| Formula | Symmetry | Method | Remark | Net moment per formula unit [μB] |
|---|---|---|---|---|
| PtCo4Mo | No. 216 | DFT (LDA) | - | 2.44 |
| CoSr2B6O12 | No. 148 | DFT (r2SCAN) | another spin order may be lower | 3.00 |
| TiMnSe4 | No. 12 | r2SCAN+rVV10 | - | 3.05 |
| Co3Nb | No. 186 | hybrid DFT (HSE06) | - | 6.0 |
| Zr8Sc2O19 | No. 115 | r2SCAN+rVV10 | - | 0.00 |
| GeMo2N4 | No. 39 | DFT (r2SCAN) | - | 0.00 |
| NiAuF6 | R-3 | r2SCAN+U | - | 1.00 |
| Al2Ir3Os2ZrHf2LiSi | No. 44 | DFT (r2SCAN) | - | 0.00 |
| CoCr2Sc | No. 74 | DFT (r2SCAN) | - | 0.00 |
| Fe3CoMn2 | C2/m | OFR2 | doubtful; another spin order may be lower | 1.37 |
| LaGeO2(PO4) | P21/c | r2SCAN+rVV10 | - | 0.00 |
| Cu3O4 | No. 58 | DFT (r2SCAN) | - | 1.00 |
| ZnCuNiZr | No. 216 | DFT (r2SCAN) | - | 0.00 |
| magnesium gallium oxide (MgGa2O4) | No. 62 | DFT (r2SCAN) | - | 0.00 |
| AgCo2Tm5 | No. 140 | DFT (r2SCAN) | 4f moments left out; the magnetic order is undecided | 0.25 |
| Ti3In | Pm-3n | DFT (r2SCAN) | - | 0.00 |
| Cu4PbSrO4 | No. 2 | r2SCAN+U | - | 0.00 |
| Ir3InB2 | P-62m | DFT (r2SCAN) | - | 0.00 |
| Ti12Hf4CaBa15O48 | No. 160 | hybrid DFT (HSE06) | - | 0.00 |
| Ni2PbRb3F9 | No. 164 | r2SCAN+U | - | 0.00 |
| Sr3Cu2O4I2 | I4/mmm | r2SCAN+rVV10 | - | 0.00 |
| La2HSe2Cl | No. 72 | DFT (PBE) | - | 0.00 |
| Sn3Hf5Mg2B6 | No. 160 | DFT (r2SCAN) | - | 0.00 |
| VAu7 | Fm-3m | DFT (PBEsol) | - | 3.33 |